DFT results

We ran r2SCAN+SOC on free carriers (electrons) in Ga₂MoO₆ [No. 136] (remark: The undoped crystal's own electrons and holes change the coefficient by 10 μV/K or more up to 10¹⁸ per cm³ at 900 K, and the second set's often at heavier doping and lower temperature too. Those values hang on the gap, and on giving electrons and holes the same relaxation time. r2SCAN usually makes a gap too narrow. HSE06 gives these bands a gap of 2.00 eV) and found that its Seebeck coefficient at 600 K (doping 1e+18 per cm³) is -566 μV/K, its Seebeck coefficient at 600 K (doping 1e+19 per cm³) is -369 μV/K, its Seebeck coefficient at 600 K (doping 1e+20 per cm³) is -184 μV/K and its Seebeck coefficient at 600 K (doping 1e+21 per cm³) is -61 μV/K.

We ran HSE06+SOC on valence-band holes in AgAlP₂Se₆ [No. 5] and found that its Seebeck coefficient at 600 K (doping 1e+18 per cm³) is 600 μV/K, its Seebeck coefficient at 600 K (doping 1e+19 per cm³) is 404 μV/K, its Seebeck coefficient at 600 K (doping 1e+20 per cm³) is 232 μV/K and its Seebeck coefficient at 600 K (doping 1e+21 per cm³) is 117 μV/K.